DFT results

- RbTl₂RuF₈ (space group P2/m, monoclinic): DFT-r2SCAN mean Bader atomic volume of rubidium 27.2 Å3, mean Bader atomic volume of thallium 32.7 Å3, mean Bader atomic volume of ruthenium 9.4 Å3, mean Bader atomic volume of fluorine 16.1 Å3
- I4/mmm Na2HgO2(001) on Fd-3m Si(111), fit 3: r2SCAN+rVV10 with HSE06 band edges valence-band offset (Na₂HgO₂ minus Si) -0.170 eV, conduction-band offset (Na₂HgO₂ minus Si) 1.51 eV